r2SCAN+rVV10 run on NbNBr₂ (P2₁/m) finished: total magnetic moment = 0.00 μB per formula unit
r²SCAN run on Li₂BeCl₄ (Pnma) finished: magnetic moment per formula unit = 0.00 μB
MS1 run on Fe₁₃Ge₃ (Pm3̄m) finished: magnetic moment per formula unit = 27.68 μB
HSE run on Cr₄VSe₈ (P3̄m1) (remark: another spin order may be lower) finished: total spin moment per formula unit = 13.21 μB
r²SCAN run on Pt₃ZnB (P6̄2m) finished: net moment per formula unit = 0.00 μB
r²SCAN run on Ag2MoTe4O12 (C2/c) finished: magnetic moment = 0.00 μB per formula unit
r²SCAN run on MnFeIr4 (P4/mmm) finished: total magnetic moment = 0.00 μB/formula unit
r²SCAN run on PuIn3 (Pm-3m) finished: magnetic moment = 0.00 μB per formula unit
r²SCAN run on Ga₄SiP₂S (I4̄) finished: total magnetic moment = 0.00 μB/formula unit
r²SCAN run on Mn₂FeIrSi (P2₁) finished: total magnetic moment per formula unit = 6.43 μB
r2SCAN+rVV10 run on CsTi₃InBi₄ (P6/mmm) (remark: the magnetic order is undecided) finished: magnetic moment per formula unit = 2.02 μB
r2SCAN+rVV10 run on Sn₃Te₂S (P3̄m1) finished: total magnetic moment = 0.00 μB per formula unit